compound & space group & system & functional & result \\
\hline
Ca2SnRuO6 & No. 14 & - & HSE06 hybrid DFT & computed lowest direct bandgap 2.04 eV \\
MgIrAs & Pnma & - & r2SCAN meta-GGA & DOS at E$_{F}$ with SOC 0.34 per eV per atom \\
beta-divanadium nitride & No. 162 & - & r2SCAN meta-GGA & superconducting pairing gap 0.17 meV; relative spread of the superconducting gap 72 %; λ$_{L}$ 67 nm; coherence length in the superconducting state 250 nm; phonon-enhanced Sommerfeld coefficient 5.4 mJ/(K² mol of formula units); total DOS at the Fermi level (both spins) 0.53 per eV per atom \\
Mg$_{3}$Ir$_{2}$In$_{3}$ & No. 189 & - & r2SCAN meta-GGA & DOS at E$_{F}$ with SOC 0.37 per eV per atom \\
(NH4)2Fe(C2O4)Cl3·2H2O & P21/m & - & r2SCAN+U+rVV10 & b-axis hole effective mass 2.6 m₀; hole effective mass along the a axis 5.5 m₀ \\
film of TaB$_{2}$ on 4H-SiC (0001) & - & - & r2SCAN meta-GGA & areal energy density of the interface 1.41 J m⁻² \\
In$_{2}$CrVO$_{6}$ & No. 146 & - & r2SCAN+U and HSE06 & elastic constant C$_{11}$ 329 GPa; elastic constant C$_{12}$ 182 GPa; elastic constant C$_{13}$ 132 GPa; elastic constant C$_{33}$ 245 GPa; elastic constant C$_{44}$ 63.6 GPa; elastic constant C$_{14}$ 16.1 GPa \\
praseodymium orthoborate & No. 62 & - & r2SCAN meta-GGA & highest infrared-active longitudinal optical mode frequency 1403 1/cm \\
Sr$_{2}$AuSb & No. 225 & - & r2SCAN meta-GGA & bulk modulus K 41 GPa \\
La$_{4}$Ag & No. 87 & - & r2SCAN meta-GGA & NN La–Ag separation 3.26 Å \\
GaBNP & No. 12 & sheet, 2 layers thick & HSE06+D3 & cleaving energy 0.35 J m⁻² \\
AgZnGaTe$_{3}$ & No. 8 & $\mathrm{Si_{Ga}}$ & r2SCAN+rVV10 with HSE06 band edges & number of unpaired electrons (q = +1) 0.00; number of unpaired electrons (q = 0) 1 \\
MoIr & No. 123 & - & r2SCAN meta-GGA & elastic stiffness c13 227.8 GPa; elastic stiffness c33 562.8 GPa; elastic stiffness c44 232.4 GPa; Voigt-Reuss-Hill Poisson ratio ν$_{VRH}$ 0.260; polycrystalline P-wave velocity 6.040 km/s; transverse sound velocity v$_{t}$ of the polycrystalline aggregate 3.439 km/s \\
AgCd$_{2}$GaO$_{4}$ & No. 121 & - & HSE06+SOC & intrinsic S$_{aa}$(600 K) -670 μV/K; intrinsic S$_{aa}$(900 K) -445 μV/K; Seebeck tensor component S$_{cc}$ at 600 K without doping -859 μV/K; Seebeck tensor component S$_{cc}$ at 900 K without doping -570 μV/K \\
mohite (dicopper tin trisulfide) & - & - & r2SCAN meta-GGA & elastic constant C$_{46}$ -10.9 GPa \\
arsenic(V) fluoride & No. 87 & - & r2SCAN+rVV10 shifted to the HSE06 gap & energy at which direct absorption first reaches 1 per micrometre 7.23 eV; computed offset of the absorption onset above the band gap 0.51 eV; energy at which direct absorption first reaches 10 per micrometre 7.60 eV; direct absorption coefficient at 589 nm 0.00 per μm; ideal solar cell efficiency η (thickness L = 0.5 μm, direct absorption) 0.0 % \\